NdVO4 in I41/amd; BEEF-vdW; conventional cell volume: 360.2 Å³; number of atoms in the cell: 24
silver tin telluride (Ag2SnTe3) in Imm2; DFT (PBEsol); conventional cell volume (12 atoms): 386.3 Å³